[r2SCAN+D3(BJ)-ATM] Sn2HfS3Se3 (space group P3m1): calculated band gap Eg = 0.98 eV
[DFT (LDA)] Li2InGaTe4 (space group I-4): calculated band gap Eg = 1.62 eV
[vdW-DF2] Ga2B2As3Sb (space group R3m): calculated band gap Eg = 0.00 eV
[DFT-HSE06] GdMn3V4O12 (space group R-3): calculated band gap Eg = 1.56 eV